DFT results

[HSE03] trigonal Mo2MnMgN4 in P-3m1, #164 (remark: another spin order may be lower): magnetic moment = 4.82 μB/formula unit